Calculated properties

Crystal & Space group & Functional & Remark & Result \\
\hline
tetragonal AuPd$_2$Zn & P4/mmm & HSE06 hybrid DFT & doubtful: it relaxed to a cell whose proportions differ from the given one's by over 8% & unit cell volume (Z = 1) 61.58 Å³; volume per atom 15.40 Å³ \\
tetragonal bismuth oxyselenide & I4/mmm & DFT (PBEsol) & - & unit-cell volume (10 atoms) 182.5 Å³; volume per atom 18.25 Å³ \\
rhombohedral SnSi$_6$C$_7$ & R3m & r2SCAN meta-GGA & - & unit cell volume (hexagonal axes, 42 atoms) 466.2 Å³ \\
Li2PbGeSe3S & Cm & PET-OMat-S (machine-learned potential) & - & unit cell volume (Z = 2) 387.0 Å³ \\
fluorite-type cobalt disilicide & - & GFN1-xTB (tight binding) & - & unit cell volume (Z = 4) 164.2 Å³ \\
monoclinic C$_4$H$_3$FeO$_4$P & Cc & r²SCAN+rVV10 & - & unit cell volume (Z = 4) 679.9 Å³; volume per atom 13.07 Å³ \\
orthorhombic InAlN$_2$ & Pmn2$_1$ & SevenNet-0 (machine-learned potential) & - & cell volume 104.9 Å³; number of formula units Z 2 \\
cubic silver tetracyanoborate & P-43m & PBEsol+D3(BJ) & - & unit cell volume (Z = 1) 180.4 Å³; volume per atom 18.04 Å³ \\
rhombohedral Li$_2$Zn$_3$Al & R-3m & HSE06 hybrid DFT & - & cell volume (hexagonal axes, Z = 3) 295.0 Å³ \\
trigonal SrPbCu$_2$As$_2$ & P-3m1 & PET-OMat-S (machine-learned potential) & - & unit-cell volume (Z = 1) 133.8 Å³; volume per atom 22.30 Å³ \\
Ag4Si & Cmmm & PET-MAD-S 1.6 (machine-learned potential) & - & cell volume V (Z = 2) 179.1 Å³; volume per atom 17.91 Å³ \\
β-quartz GeO2 & P6222 & PET-MAD-S 1.6+D3(BJ) (machine-learned potential) & - & unit cell volume 146.7 Å³; number of atoms in the cell 9 \\
tetragonal NpS$_2$ & P4/nmm & PET-OMat-S (machine-learned potential) & - & unit-cell volume 119.0 Å³; number of formula units Z 2; volume per atom 19.83 Å³ \\
monoclinic Zr$_2$TiTe$_6$ & C2/m & BEEF-vdW & - & volume of the unit cell (18 atoms) 558.6 Å³; volume per atom 31.04 Å³ \\
wurtzite InP & P63mc & GFN1-xTB (tight binding) & - & unit-cell volume 106.8 Å³; number of atoms in the cell 4; volume per atom 26.71 Å³ \\
tetragonal CaMg$_4$Au$_5$ & P4/mmm & r2SCAN meta-GGA & - & volume of the unit cell (10 atoms) 186.3 Å³ \\
hexagonal LiBaSb & P6$_3$/mmc & r2SCAN meta-GGA & - & conventional cell volume (Z = 2) 192.8 Å³ \\
hexagonal BaIn$_2$ & P6/mmm & PET-OMat-S (machine-learned potential) & - & unit cell volume 110.2 Å³; number of atoms in the cell 3 \\
monoclinic ditellurium pentoxide & C2/c & HSE06 hybrid DFT & - & unit cell volume (Z = 4) 377.2 Å³ \\
tetragonal LaMgIrIn$_4$ & P4/mmm & r2SCAN meta-GGA & - & unit cell volume (7 atoms) 168.5 Å³ \\
alpha-K$_2$Hg$_3$Sn$_2$S$_8$ & - & BLYP & - & unit cell volume (60 atoms) 1984 Å³ \\
monoclinic MgHg$_2$Se$_3$ & Cc & HSE06 hybrid DFT & - & unit cell volume (Z = 4) 681.4 Å³; volume per atom 28.39 Å³ \\
Sr4As2O & I4/mmm & r2SCAN meta-GGA & - & unit cell volume (Z = 2) 384.4 Å³ \\
MgCu2-type SrAl$_2$ & - & r2SCAN meta-GGA & - & unit cell volume (24 atoms) 562.7 Å³ \\
fluorite-type CuAl2 & Fm-3m & DFT (PBE) & - & unit cell volume (12 atoms) 194.2 Å³ \\
orthorhombic RbHgRhCl$_6$ & Imma & r²SCAN+rVV10 & - & conventional cell volume 1019 Å³; number of formula units Z 4 \\
hexagonal Mo$_3$TlTe$_3$ & P6$_3$/m & DFT (PBEsol) & - & unit cell volume (14 atoms) 348.3 Å³ \\
trigonal Sr$_3$Pb$_2$Nb$_4$O$_{15}$ & P3m1 & HSE06 hybrid DFT & - & cell volume V 320.6 Å³; number of atoms in the cell 24; volume per atom 13.36 Å³ \\
UOs2Be2 & I4/mmm & r2SCAN meta-GGA & - & unit cell volume (10 atoms) 151.2 Å³ \\
Gd2Zr2Co4Ge7 & I4/mmm & PBE+U & - & volume of the unit cell (Z = 4) 981.0 Å³; volume per atom 16.35 Å³ \\
orthorhombic Hf$_2$RhPt & Pmc2$_1$ & r2SCAN meta-GGA & - & unit cell volume (8 atoms) 145.5 Å³; volume per atom 18.19 Å³ \\
rhombohedral MgHg$_3$S$_3$Se & R3m & DFT (PBE) & - & conventional cell volume (hexagonal axes, 24 atoms) 644.8 Å³ \\